First-principles data

compound; symmetry; theory; result
Ge4 U5; No. 193; r2SCAN; "unit cell volume 416.3 Å³; number of atoms in the cell 18; volume per atom 23.13 Å³"
Sc5 Sn4; No. 12; PET-MAD-S 1.6 (machine-learned potential); unit cell volume (Z = 2) 409.9 Å³
AlTaO4; P2/c; r2SCAN; "unit cell volume 120.5 Å³; number of atoms in the cell 12"
Br2 H1 Y1; No. 194; r²SCAN+D3(BJ); "unit cell volume 177.1 Å³; number of atoms in the cell 8; volume per atom 22.13 Å³"